Computed values

Compound & Space group & System & Functional & Remark & Result & experimental value \\
\hline
Rb$_{3}$MgNi$_{2}$F$_{9}$ & P-3m1, no. 164 & - & r2SCAN+U & - & m$_{h}$ (∥ ab) 49 m₀ & - \\
Li$_{2}$MgCl$_{4}$ & Imma, no. 74 & - & a search for hops corrected in HSE06 (with a learned potential, which alone relaxed some or all structures) & - & E$_{m}$(V_Mg) along the lowest-barrier path (HSE06) 0.52 eV & - \\
AGSe (AgGaSe$_{2}$) & P3m1, no. 156 & using the AgGaS$_{2}$ cell parameters & HSE06 hybrid DFT & - & calculated band gap 0.75 eV & unstrained AgGaSe2 (I-42d): band gap = 1.81 eV (298 K, direct) \\
LuIr$_{3}$B$_{2}$ & P6/mmm, no. 191 & - & r2SCAN + SOC & The undoped crystal's own electrons and holes change the coefficient by 10 μV/K or more up to 10²¹ per cm³ at 300 K, up to 10²¹ at 600 K and up to 10²¹ at 900 K, and the second set's often at heavier doping and lower temperature too. Those values, of which some even have their sign reversed, hang on the overlap, and on giving electrons and holes the same relaxation time. r2SCAN can close a real gap & thermoelectric power of the undoped crystal at 300 K with density-of-states scattering -12 μV K⁻¹; thermoelectric power of the undoped crystal at 600 K with density-of-states scattering -16 μV K⁻¹; thermoelectric power of the undoped crystal at 900 K with density-of-states scattering -25 μV K⁻¹ & - \\
C$_{6}$Br$_{4}$O$_{6}$Ru$_{2}$ & C2/m, no. 12 & P = 1 GPa & PET-OMat-S+D3(BJ) (machine-learned potential) & - & minimum optical phonon frequency ω$_{min}$ at the Γ point (imaginary modes negative) 29.29 1/cm & - \\
Ba$_{2}$MgS$_{2}$Br$_{2}$ & I4/mmm, no. 139 & under biaxial strain of +1% in the (100) plane & r2SCANh & - & calculated direct band gap 3.854 eV & - \\
Pb$_{2}$SBr$_{2}$ & Cmcm, no. 63 & - & r2SCAN shifted to the HSE06 gap + SOC & - & calculated onset–gap separation (E$_{onset}$ − E$_{gap}$) 0.56 eV; energy at which direct absorption first reaches 10 per micrometre 2.67 eV; direct-transition absorption coefficient α(589 nm) 0.38 per μm; theoretical maximum power conversion efficiency of a 0.5 μm thick solar cell from direct absorption 14.4 % & - \\
Zr$_{3}$Fe$_{3}$N & Fd-3m, no. 227 & - & r2SCAN meta-GGA & - & magnetization M 0.79 μB/atom & - \\